DFT results

Crystal  Space group  Functional  Result
Al₂Ge₂O₇  P2₁/c, No. 14  r2SCAN  strongest IR peak position 545 cm⁻¹; integrated IR intensity (strongest peak) 1482 km/mol; summed IR intensity ΣI_IR 7695 km/mol; highest LO frequency of the IR-active modes 1105 cm⁻¹
RuNd₂NaO₆  P2₁/c, No. 14  r2SCAN  one-dimensional r.m.s. amplitude of vibration of sodium atoms at 0 K 0.055 Å; one-dimensional r.m.s. amplitude of vibration of neodymium atoms at 0 K 0.034 Å; one-dimensional r.m.s. amplitude of vibration of ruthenium atoms at 0 K 0.030 Å; one-dimensional r.m.s. amplitude of vibration of oxygen atoms at 0 K 0.057 Å
CoBrF  C2/m, No. 12  r2SCAN+U+rVV10  electron effective mass m* 20.00 m_0
Cu₃Y₂Si  Pmm2, No. 25  r2SCAN  electronic DOS at the Fermi energy 0.58 per eV per atom